r2SCAN predicts that trigonal Lu-Cu-Ga compound Lu2CuGa3 [P3m1] has a cell volume of 111.2 Å³ and a number of formula units Z of 1.
LDA gives monoclinic SnTi2S6 (tin titanium sulfide) [C2/m] a cell volume of 351.9 Å³ and a number of atoms in the cell of 18.
PBE+D3(BJ) predicts that InB5N6 [R32] has a cell volume V (hexagonal axes, Z = 3) of 362.7 Å³.
r²SCAN+rVV10 gives 1T-SnSe2 [P-3m1] a unit cell volume (3 atoms) of 79.23 Å³.
r2SCAN gives tetragonal BaSr2SnO (barium strontium tin oxide) [P4/mmm] a cell volume V (5 atoms) of 146.2 Å³ and a volume per atom of 29.23 Å³.
r2SCAN gives triclinic Sr2UVS6 (strontium uranium vanadium sulfide) [P-1] a unit cell volume of 235.4 Å³ and a number of atoms in the cell of 10.
LDA gives zinc-blende InSb [F-43m] a volume of the conventional unit cell of 269.6 Å³ and a number of atoms in the cell of 8.
PET-OMat-S (machine-learned potential) predicts that orthorhombic Hg-Ag compound Hg3Ag [Cmmm] has a unit cell volume (Z = 2) of 192.4 Å³.
PBE gives cubic Tb4Ru6CoGe6 (terbium ruthenium cobalt germanide) [Im-3m] a volume of the conventional unit cell of 585.5 Å³ and a number of formula units Z of 2.
PBE+D3(BJ) predicts that trigonal Ta3MoS7Se [P3m1] has a cell volume of 225.2 Å³ and a number of formula units Z of 1.
r2SCAN gives triclinic ScMoO2 (scandium molybdenum oxide) [P-1] a cell volume (Z = 20) of 984.0 Å³.
r2SCAN gives Sr2Y3N3H4 [I4/mmm] a unit-cell volume (Z = 2) of 341.0 Å³ and a volume per atom of 14.21 Å³.